Calculations on Ta2PtGa3 (space group R-3m) (on the lattice of Ta2PtCu3) with PET-OMat-S (machine-learned potential) yield a lowest optical phonon at the zone centre (negative if imaginary) of 46.76 cm⁻¹.
Calculations on layered lithium niobite with PET-OMat-S+D3(BJ) (machine-learned potential) yield a lowest optical phonon at the zone centre (negative if imaginary) of 64.81 cm⁻¹.
Calculations on cubic ZrPdAuSn (space group F-43m) (same cell size and shape as ZrPdCuSn) with HSE06 yield a lowest optical phonon at the zone centre (negative if imaginary) of 107.0 cm⁻¹.
Calculations on tetragonal CuZn2GaS4 (space group I-4) with PBEsol yield a lowest optical phonon at the zone centre (negative if imaginary) of 86.96 cm⁻¹.
Calculations on rhombohedral LaNi2Si (space group R-3m) with PBEsol yield a lowest optical phonon at the zone centre (negative if imaginary) of 91.07 cm⁻¹.
With PBEsol, we obtain for tetragonal Na2HgS2 (space group I4/mmm) a lowest optical phonon at the zone centre (negative if imaginary) of 19.64 cm⁻¹.
With HSE06, we obtain for triclinic CsSnGaF6 (space group P1) (under uniaxial strain of -1.2% in the [001] direction) (remark: doubtful: this method may have relaxed the cell to another structure than the given one) a lowest optical phonon at the zone centre (negative if imaginary) of 16.54 cm⁻¹.
With r2SCAN, we obtain for Mg3ZnSeTe3 (space group Cm) a lowest optical phonon at the zone centre (negative if imaginary) of 42.85 cm⁻¹, a mean electronic relative permittivity of 5.413 and a long-wavelength refractive index (mean over directions) of 2.326.
With PBEsol, we obtain for InGaSbN (space group P4/nmm) a lowest optical phonon at the zone centre (negative if imaginary) of 25.79 cm⁻¹.
Calculations on tetragonal CdSc2InN (space group P4/mmm) with N12 yield a lowest optical phonon at the zone centre (negative if imaginary) of 60.62 cm⁻¹.
Calculations on orthorhombic Ca3CdO4 (space group Pmmm) with MACE-MPA-0 (machine-learned potential) yield a lowest optical phonon at the zone centre (negative if imaginary) of 103.7 cm⁻¹.
Calculations on Hf2Co (space group I4/mcm) with PBEsol yield a lowest optical phonon at the zone centre (negative if imaginary) of 72.29 cm⁻¹, a resistivity from phonons at 300 K (in the basal plane) of 91.06 μΩ cm, a resistivity from phonons at 300 K (along c) of 85.91 μΩ cm, an electron-phonon coupling constant λ of 0.900 and an electrons' mean free path at 300 K of 1.890 nm.
Calculations on ZrCoZn (space group Cmcm) with HSE06 yield a lowest optical phonon at the zone centre (negative if imaginary) of 128.5 cm⁻¹.
With HSE06, we obtain for CrB-type nickel monoboride (+6.75% shear, axes [100] and [010]) a lowest optical phonon at the zone centre (negative if imaginary) of 202.7 cm⁻¹.
Calculations on GeCu2O4 (space group C2/c) (+1.2% uniaxial strain along [100]) with r2SCAN yield a lowest optical phonon at the zone centre (negative if imaginary) of 111.4 cm⁻¹.
Calculations on monoclinic barium metaniobate (space group C2/m) with r2SCAN yield a lowest optical phonon at the zone centre (negative if imaginary) of 84.83 cm⁻¹, a mean lattice thermal conductivity at 300 K of 3.782 W/(m K) and a mean lattice thermal conductivity at 300 K with a single isotope of each element of 3.788 W/(m K).
Calculations on TiZr3O8 (space group I-42m) with r2SCAN yield a lowest optical phonon at the zone centre (negative if imaginary) of 102.4 cm⁻¹.
Calculations on monoclinic MgGeP2O8 (space group C2/m) with SevenNet-0 (machine-learned potential) yield a lowest optical phonon at the zone centre (negative if imaginary) of 118.2 cm⁻¹.
Calculations on trigonal K2AgIrCl6 (space group P-3m1) (under uniaxial strain of -0.5% in the [1-100] direction) with Hartree-Fock yield a lowest optical phonon at the zone centre (negative if imaginary) of -47.65 cm⁻¹.
With PBEsol, we obtain for orthorhombic CoNi2RhAl4 (space group Pmmm) a lowest optical phonon at the zone centre (negative if imaginary) of 135.7 cm⁻¹, an electron-phonon coupling constant λ of 0.234 and an electrons' mean free path at 300 K of 14.55 nm.
With PET-OMat-S (machine-learned potential), we obtain for orthorhombic Mo2RuNi (space group Pmm2) a lowest optical phonon at the zone centre (negative if imaginary) of 71.92 cm⁻¹.
Calculations on MgZn2In2Se6 (space group P1) with r2SCAN yield a lowest optical phonon at the zone centre (negative if imaginary) of 46.49 cm⁻¹.
Calculations on rhombohedral Li4AgCl5 (space group R3m) (under uniaxial strain of -1% in the [1-100] direction) with PBEsol yield a lowest optical phonon at the zone centre (negative if imaginary) of 20.58 cm⁻¹, a mean electronic relative permittivity of 2.811 and a long-wavelength refractive index (mean over directions) of 1.677.
Calculations on rhombohedral zinc silicon arsenide (space group R3m) (P = 3 GPa) with HSE06 yield a lowest optical phonon at the zone centre (negative if imaginary) of 62.52 cm⁻¹.